compound	symmetry	functional	result
Nb2VMo	Fm-3m	BLYP	conventional cell volume 272.7 Å³; number of formula units Z 4; volume per atom 17.04 Å³
RuRh2Ga3	P-3m1	SevenNet-l3i5 (machine-learned potential)	unit-cell volume (12 atoms) 167.7 Å³; volume per atom 13.98 Å³
Rb2CaPbBr6	P4/m	r²SCAN+rVV10	unit cell volume (10 atoms) 364.3 Å³
GaPOS3	P1	B3PW91	unit cell volume 130.2 Å³; number of atoms in the cell 6
AlGaHgSe$_2$	C2/m	PBEsol	volume of the unit cell 530.2 Å³; number of formula units Z 4
chalcopyrite zinc germanium phosphide	I-42d	optB88-vdW	volume of the unit cell (Z = 4) 333.1 Å³
BiTh	Pm-3m	PET-OMat-S (machine-learned potential)	conventional cell volume 61.35 Å³; number of atoms in the cell 2
GePdPtSi	Pm	PBEsol	cell volume V 123.3 Å³; number of formula units Z 2
CoFePt$_2$	Cmmm	PET-OMat-S (machine-learned potential)	unit-cell volume 439.6 Å³; number of atoms in the cell 32
ordered Sr$_{0.8}$Ba$_{0.2}$Te	I4/mmm	PBEsol	volume of the conventional unit cell (20 atoms) 746.1 Å³; volume per atom 37.31 Å³
Br$_2$Cl$_4$CsRb	R-3m	PBEsol	unit cell volume (hexagonal axes) 742.3 Å³; number of formula units Z 3
CdHg$_3$S$_5$Zn	R3m	HSE12s+SOC	cell volume V (hexagonal axes) 732.1 Å³; number of formula units Z 3
WRu2Ag	Ama2	r²SCAN	cell volume (Z = 4) 235.3 Å³
Ir$_2$NiTi	I-4m2	r²SCAN	cell volume (8 atoms) 108.4 Å³
In3GaAlSb5	Cm	PBE	conventional cell volume 676.5 Å³; number of formula units Z 2
SiC	P63/mmc	GFN1-xTB (tight binding)	volume of the conventional unit cell (4 atoms) 38.25 Å³
B$_3$Ga$_3$N$_5$P	P3m1	PBE+D3(BJ)	unit-cell volume (12 atoms) 116.0 Å³
TmPtCuSi2	I-4m2	r²SCAN	conventional cell volume (10 atoms) 159.9 Å³
gold (Au)	-	rVV10	volume of the unit cell 74.65 Å³; number of atoms in the cell 4; volume per atom 18.66 Å³
Ba$_2$BiMnO$_6$	Fm-3m	r²SCAN+U	unit cell volume 560.8 Å³; number of formula units Z 4
As$_3$Mn$_2$O$_{12}$Pr	C2/c	r²SCAN	conventional cell volume (72 atoms) 1007 Å³; volume per atom 13.99 Å³
IrPd	R-3m	PET-OMat-S (machine-learned potential)	volume of the unit cell (hexagonal axes) 88.74 Å³; number of atoms in the cell 6
F$_6$K$_2$PdRh	I4/m	r²SCAN	cell volume 302.6 Å³; number of formula units Z 2
FeHfMgO$_6$V	R3	r²SCAN+U	cell volume (hexagonal axes) 322.8 Å³; number of formula units Z 3
cobalt monosilicide (CoSi)	R-3m	HSE12s	conventional cell volume (hexagonal axes, Z = 6) 141.6 Å³
cesium hexafluorosilicate (Cs$_2$SiF$_6$)	Fm-3m	SevenNet-0 (machine-learned potential)	unit cell volume (36 atoms) 744.0 Å³
Fe$_4$Si$_2$Zr	P4$_2$/mnm	PBE	cell volume V 177.5 Å³; number of formula units Z 2
scandium oxysulfide (Sc$_2$O$_2$S)	P-3m1	LAK	unit cell volume 69.55 Å³; number of formula units Z 1
CTi$_2$Zr	Cmmm	PET-OMat-S (machine-learned potential)	unit-cell volume 128.2 Å³; number of atoms in the cell 8
IrZr$_3$	Pm-3n	r²SCAN	cell volume V 157.8 Å³; number of formula units Z 2
Ca3LaPt8	R3m	r²SCAN	unit cell volume (hexagonal axes, Z = 3) 684.4 Å³
lanthanum hexaboride (LaB$_6$)	Pm-3m	PET-OMAD-S (machine-learned potential)	unit cell volume 72.27 Å³; number of atoms in the cell 7